{"compound": "4H-silicon carbide", "system": "pair made of a sulfur-on-carbon substitution and a sulfur-on-carbon substitution", "method": "hybrid DFT (HSE06)", "remark": "S_C–S_C(+4) may not be converged", "E(+4/+3) - E_VBM [eV]": 1.62, "E_CBM - E(+4/+3) [eV]": 1.52}
{"compound": "Sr₄SeS₃", "space_group": "C2/m", "system": "selenium self-interstitial", "method": "r2SCAN+rVV10 with HSE06 band edges", "E(+2/+1) - E_VBM [eV]": 0.28, "E_CBM - E(+2/+1) [eV]": 2.99, "E(+1/0) - E_VBM [eV]": 0.47, "E_CBM - E(+1/0) [eV]": 2.81}
{"compound": "Sr₂O(CN₂)", "space_group": "R3̄m", "system": "strontium self-interstitial", "method": "DD-RSH-CAM", "remark": "further charges may be stable", "E(+2/+1) - E_VBM [eV]": 4.01, "E_CBM - E(+2/+1) [eV]": 2.38, "E(+1/0) - E_VBM [eV]": 4.64, "E_CBM - E(+1/0) [eV]": 1.75}
{"compound": "quartz-type germania", "system": "pair made of an aluminum-on-germanium substitution and a fluorine-on-oxygen substitution", "method": "hybrid DFT (HSE06)", "E(+1/0) - E_VBM [eV]": 0.57, "E_CBM - E(+1/0) [eV]": 4.90}
{"compound": "shandite Co₃InSnS₂", "system": "indium monovacancy", "method": "r2SCAN with HSE06 band edges", "E(0/−1) - E_VBM [eV]": 0.01, "E_CBM - E(0/−1) [eV]": 0.71, "E(−1/−2) - E_VBM [eV]": 0.02, "E_CBM - E(−1/−2) [eV]": 0.70, "E(−2/−3) - E_VBM [eV]": 0.04, "E_CBM - E(−2/−3) [eV]": 0.67}
{"compound": "SrLa₂O₄", "space_group": "Fd3̄m", "system": "chromium-on-lanthanum substitution", "method": "hybrid DFT (HSE06)", "E(+3/+2) - E_VBM [eV]": 0.12, "E_CBM - E(+3/+2) [eV]": 5.02, "E(+2/+1) - E_VBM [eV]": 1.47, "E_CBM - E(+2/+1) [eV]": 3.67, "E(+1/0) - E_VBM [eV]": 2.08, "E_CBM - E(+1/0) [eV]": 3.06}
{"compound": "monoclinic ZrO2", "space_group": "P21/c", "system": "Ni on Zr's site", "method": "r2SCAN with HSE06 band edges", "E(−2/−4) - E_VBM [eV]": 5.14, "E_CBM - E(−2/−4) [eV]": 0.06}
{"compound": "Ag₂CdSiSe₂S₂", "space_group": "C2", "system": "fluorine-on-sulfur substitution", "method": "hybrid DFT (HSE06)", "E(+1/−1) - E_VBM [eV]": 1.42, "E_CBM - E(+1/−1) [eV]": 0.30}